First-principles data

r2SCAN+D3(BJ)+SOC gives Ba5SrS2Se4 [C2/m] a cell volume (Z = 2) of 816.7 Å³.

r²SCAN predicts that La$_3$Ir$_3$Si$_2$ [Pnma] has a cell volume V (32 atoms) of 693.8 Å³.

r2SCAN+rVV10 gives Sr$_2$Mg(BO$_3$)$_2$ [C2/m] a cell volume (Z = 2) of 245.7 Å³.

MACE-MPA-0 (machine-learned potential) predicts that Li$_8$WO$_6$ [R-3] has a unit-cell volume (hexagonal axes, 45 atoms) of 410.0 Å³.

r²SCAN gives NaRhSnO4 [Imma] a unit cell volume (28 atoms) of 355.6 Å³.

r²SCAN predicts that BaLa$_3$O$_3$ [R3m] has a cell volume V (hexagonal axes, Z = 3) of 460.5 Å³.

r²SCAN gives LaPt$_2$Ge$_3$ [I4/mmm] a cell volume V of 474.5 Å³ and a number of formula units Z of 4.

PBEsol gives ZnTiBr6 [R-3] a conventional cell volume (hexagonal axes, Z = 3) of 607.2 Å³ and a volume per atom of 25.30 Å³.

HSE06 gives β-CuSCN [R3m] a unit cell volume (hexagonal axes, 12 atoms) of 215.4 Å³.

r²SCAN predicts that YNi$_2$Ge$_3$ [I4/mmm] has a unit cell volume (24 atoms) of 392.4 Å³.

r2SCAN+rVV10 gives Cs$_3$RbH$_4$ [Im-3m] a unit-cell volume of 410.2 Å³ and a number of formula units Z of 2.

MACE-MPA-0 (machine-learned potential) predicts that SnHg$_3$Hf$_4$O$_{12}$ [Im-3] has a volume of the conventional unit cell (40 atoms) of 535.1 Å³.

HSE06 gives Ba2SrCaSb2 [P-4m2] a cell volume of 234.8 Å³ and a number of formula units Z of 1.

HSE06 gives TaWNiCu [Pmmm] a cell volume V of 55.57 Å³, a number of formula units Z of 1 and a volume per atom of 13.89 Å³.

PET-MAD-S 1.6 (machine-learned potential) gives V$_6$BiSb$_3$ [R3m] a volume of the unit cell (hexagonal axes) of 541.2 Å³ and a number of formula units Z of 3.

rVV10 predicts that Mo$_2$MnS$_2$Se$_4$ [P3m1] (remark: not the ground state) has a unit cell volume (Z = 1) of 182.9 Å³.

r²SCAN predicts that Ba4SeTe3 [Pmmm] has a cell volume of 337.8 Å³ and a number of formula units Z of 1.

MACE-MPA-0 (machine-learned potential) gives RuRh$_3$Al$_4$ [P4/mmm] a conventional cell volume (8 atoms) of 108.3 Å³ and a volume per atom of 13.54 Å³.

PBEsol predicts that NiAs-type SnCu has a conventional cell volume (4 atoms) of 73.17 Å³.

HSE06 predicts that In$_3$BP$_4$ [Pmm2] has a cell volume V of 171.9 Å³ and a number of atoms in the cell of 8.

PBE+D4 gives AlBN$_2$ [P-4m2] a unit-cell volume of 32.05 Å³, a number of formula units Z of 1 and a volume per atom of 8.013 Å³.

r2SCAN+SOC gives HfAuCu4 [F-43m] a volume of the conventional unit cell of 325.9 Å³ and a number of atoms in the cell of 24.

HSE06 predicts that zinc-blende InSb [F-43m] has a volume of the unit cell of 280.6 Å³, a number of atoms in the cell of 8 and a volume per atom of 35.07 Å³.

r2SCAN+rVV10 predicts that BiCdO$_2$Br [Cmcm] has a unit-cell volume of 378.0 Å³ and a number of formula units Z of 4.